First-principles data

Experiment gives La2O2S (hexagonal, P-3m1) a thermal conductivity of 0.05 W/(cm K) (single crystal). We ran r2SCAN meta-GGA on hexagonal La₂O₂S [P6₃/mmc] (300 K) and found that its lattice thermal conductivity κ_L in the a direction is 11 W/(m K), its κ_L along b is 11 W/(m K) and its lattice part of the thermal conductivity along c is 7.3 W/(m K).
When tetragonal CuFeSe₂ [P4̄2m] (300 K) is calculated with r2SCAN meta-GGA, the lattice thermal conductivity κ_L in the a direction is 3.5 W/(m K), the κ_L along b is 3.5 W/(m K) and the lattice part of the thermal conductivity along c is 2.3 W/(m K).
When monoclinic LiCrW₂O₈ [C2/c] (300 K) is calculated with r2SCAN+U, the phonon thermal conductivity is 5.4 W/(m K), the lattice thermal conductivity without isotope scattering is 5.5 W/(m K), the phonon thermal conductivity for a grain size of 100 nm is 3.9 W/(m K), the lattice thermal diffusivity α_L is 1.9 mm²/s, the isochoric volumetric heat capacity is 2.80 MJ/(m³ K) and the heat-capacity-weighted anharmonic linewidth (% of frequency) is 2.2.
We ran r2SCAN+rVV10 on rhombohedral Ba₃LaBiS₆ [R3̄c] (600 K) and found that its phonon thermal conductivity is 0.81 W/(m K), its lattice thermal conductivity without isotope scattering is 0.81 W/(m K), its phonon thermal conductivity for a grain size of 100 nm is 0.72 W/(m K), its lattice thermal diffusivity α_L is 0.57 mm²/s, its isochoric volumetric heat capacity is 1.43 MJ/(m³ K) and its heat-capacity-weighted anharmonic linewidth (% of frequency) is 7.2.
We ran r2SCAN meta-GGA on orthorhombic Zn₃BeO₄ [Pmn2₁] (300 K) and found that its lattice thermal conductivity κ_L in the a direction is 19 W/(m K), its κ_L along b is 17 W/(m K) and its lattice part of the thermal conductivity along c is 22 W/(m K).
When monoclinic Cr₂O(PO₄) [C2/c] (300 K) is calculated with r2SCAN+U, the phonon thermal conductivity is 6.6 W/(m K), the lattice thermal conductivity without isotope scattering is 6.7 W/(m K), the phonon thermal conductivity for a grain size of 100 nm is 4.8 W/(m K), the lattice thermal diffusivity α_L is 2.7 mm²/s, the isochoric volumetric heat capacity is 2.50 MJ/(m³ K) and the heat-capacity-weighted anharmonic linewidth (% of frequency) is 1.8.
We ran r2SCAN+U on CuCoGaF6 [P-31c] (at 300 K) and found that its phonon thermal conductivity is 1.5 W/(m K), its lattice thermal conductivity without isotope scattering is 1.5 W/(m K), its phonon thermal conductivity for a grain size of 100 nm is 1.4 W/(m K), its lattice thermal diffusivity α_L is 0.50 mm²/s, its isochoric volumetric heat capacity is 2.97 MJ/(m³ K) and its heat-capacity-weighted anharmonic linewidth (% of frequency) is 7.0.
When Ba2Ca(BO3)2 [R-3m] (at 300 K) is calculated with r2SCAN meta-GGA, the lattice thermal conductivity κ_L in the a direction is 1.3 W/(m K), the κ_L along b is 1.3 W/(m K) and the lattice part of the thermal conductivity along c is 0.97 W/(m K).
When Zr3AlC2 MAX phase [P63/mmc] (at 600 K) is calculated with r2SCAN meta-GGA (remark: metallic, and in good metals electrons carry most of the heat; by r2SCAN, their part is 23 W/(m K) at 300 K; the lattice part leaves out scattering by electrons, so may be too high), the phonon thermal conductivity is 4.1 W/(m K), the lattice thermal conductivity without isotope scattering is 4.3 W/(m K), the phonon thermal conductivity for a grain size of 100 nm is 3.1 W/(m K), the lattice thermal diffusivity α_L is 1.7 mm²/s, the isochoric volumetric heat capacity is 2.44 MJ/(m³ K) and the heat-capacity-weighted anharmonic linewidth (% of frequency) is 6.6.
When rhombohedral CoMn₂TiO₆ [R3] (600 K) is calculated with r2SCAN+U, the lattice thermal conductivity κ_L in the a direction is 4.4 W/(m K), the κ_L along b is 4.4 W/(m K) and the lattice part of the thermal conductivity along c is 3.3 W/(m K).
We ran r2SCAN meta-GGA on orthorhombic RhO(OH) [Pmn2₁] (600 K) and found that its lattice thermal conductivity κ_L in the a direction is 57 W/(m K), its κ_L along b is 34 W/(m K) and its lattice part of the thermal conductivity along c is 29 W/(m K).
When tetragonal Zr₂TiPd₄Sb₄ [I4̄2m] (300 K) is calculated with r2SCAN meta-GGA, the lattice thermal conductivity κ_L in the a direction is 8.5 W/(m K), the κ_L along b is 8.5 W/(m K) and the lattice part of the thermal conductivity along c is 7.8 W/(m K).
When Ca5TaN5 [Pbcm] (at 300 K) is calculated with r2SCAN meta-GGA, the phonon thermal conductivity is 4.0 W/(m K), the lattice thermal conductivity without isotope scattering is 4.0 W/(m K), the phonon thermal conductivity for a grain size of 100 nm is 3.0 W/(m K), the lattice thermal diffusivity α_L is 1.9 mm²/s, the isochoric volumetric heat capacity is 2.08 MJ/(m³ K) and the heat-capacity-weighted anharmonic linewidth (% of frequency) is 1.9.
When paratellurite (TeO₂) (600 K) is calculated with r2SCAN meta-GGA, the lattice thermal conductivity κ_L in the a direction is 1.9 W/(m K), the κ_L along b is 1.9 W/(m K) and the lattice part of the thermal conductivity along c is 1.9 W/(m K).
When orthorhombic CrSBr [Pmmn] (600 K) is calculated with r2SCAN+rVV10, the lattice thermal conductivity κ_L in the a direction is 8.9 W/(m K), the κ_L along b is 4.7 W/(m K) and the lattice part of the thermal conductivity along c is 0.48 W/(m K).
We ran r2SCAN+rVV10 on trigonal WMoSe₂S₂ [P3̄m1] (300 K) and found that its lattice thermal conductivity κ_L in the a direction is 87 W/(m K), its κ_L along b is 87 W/(m K) and its lattice part of the thermal conductivity along c is 1.9 W/(m K).